Calculated properties

Zr6N [P-31m] was studied in PBEsol, where its coherence length without defects equals 22 nm, its product of λ and the phonons' mean square energy equals 357 meV², its spread of the superconducting gap over the Fermi surface equals 56 %, its London penetration depth without defects equals 99 nm and its logarithmic mean energy of the phonons that couple equals 16.3 meV.